Simulation summary

HSE06 + spin-orbit coupling run on Na3AlH6 in P21/c, electrons finished: Seebeck coefficient S at room temperature and doping concentration 1e+18 cm⁻³ = -383 uV/K, Seebeck coefficient S at room temperature and doping concentration 1e+19 cm⁻³ = -195 uV/K, Seebeck coefficient S at room temperature and doping concentration 1e+20 cm⁻³ = -60 uV/K
HSE06 run on Fr2LiCrCl6 in P-3m1 finished: highest Cr on-site moment magnitude within atom-centered spheres = 2.77 μ_B
r2SCAN run on BaCuF6 in R-3m finished: magnitude of C_Q(Cu) = 1.33 MHz, highest nuclear quadrupole resonance frequency of copper = 0.665 MHz, V_zz at the F nucleus = 20.5 ×10²¹ V/m², (V_xx − V_yy)/V_zz at the F site = 0.14
r2SCAN run on LaIn2Ge2 in P-3m1 finished: absorptive part ε_2 of the interband dielectric function averaged from 800 to 2500 nm = 26
r2SCAN+rVV10 run on La2ScZrSb4 in P2/m finished: V_zz at the Sc nucleus = 0.56 ×10²¹ V/m², (V_xx − V_yy)/V_zz at the Sc site = 0.83, magnitude of C_Q(Sc) = 2.99 MHz, highest nuclear quadrupole resonance frequency of scandium = 0.594 MHz, V_zz at the Zr nucleus = 1.39 ×10²¹ V/m², (V_xx − V_yy)/V_zz at the Zr site = 0.49
HSE06 run on HfO2 in Pbcn, +1.5% uniaxial strain along [001], other dimensions held finished: calculated minimum direct band gap = 6.367 eV, orientationally averaged effective hole mass (harmonic average) = 2.572 m0, uniaxial stress (tension positive) = 4.988 GPa; vs experiment: unstrained HfO2 (phase not stated): smallest direct gap = 5.9 eV
r2SCAN run on Sr2NiAgN in P4/mmm finished: ħω_p = 3.59 eV, v_F,rms = 4.68 ×10⁵ m/s, figure of merit ρ_0λ = 19.5 ×10⁻¹⁶ Ω m², lowest free-carrier plasma energy = 2.75 eV, maximum Drude plasma frequency = 4.84 eV, electrical resistivity times electron mean free path (ρ·λ) for transport along the best axis = 11.1 ×10⁻¹⁶ Ω m²
r2SCAN+rVV10 run on K2CeSc2S6 in C2/m finished: average Bader volume per K atom = 21.6 Å3, average Bader volume per Ce atom = 18.1 Å3, average Bader volume per Sc atom = 10.2 Å3, average Bader volume per S atom = 32.6 Å3
r2SCAN+rVV10 run on film of orthorhombic Sr2Nb2O7(010) on cubic SrTiO3(110) finished: work of separation per unit area = 1.09 J/m², minimum atom–atom distance between film and substrate = 2.41 Å, interface dipole barrier = -0.208 eV
r2SCAN run on Pt4Ge2Bi3 in C2/m finished: E_f = -0.26 eV/atom
r2SCAN+rVV10 run on Tl3SbTeS2 in Cm finished: E_f = -0.35 eV/atom
HSE06 run on SrAgAs in I4_1md finished: calculated bandgap energy = 0.34 eV
WC run on LaZnGe in P6_3/mmc finished: stiffness matrix element C33 = 112.0 GPa, stiffness matrix element C44 = 62.68 GPa, ν_H = 0.207, longitudinal sound velocity v_l (polycrystalline) = 4.824 km/s, transverse wave speed c_T in a polycrystalline solid = 2.933 km/s, θ_D from elastic constants = 342.1 K
r2SCAN+U run on FeInGaF6 in C2 finished: convex hull distance ΔE_hull = 37 meV/atom, theoretical density = 4.02 g cm⁻³
LDA+U run on Heusler YCu2In in Fm-3m finished: lowest zone-center optical phonon frequency (negative if imaginary) = 110.5 cm⁻¹
r2SCAN run on LaPd4Ga6 in P-6m2 finished: bandwidth of hyperbolic dispersion = 0.00 eV, absorptive part ε_2 of the interband dielectric function averaged from 800 to 2500 nm = 53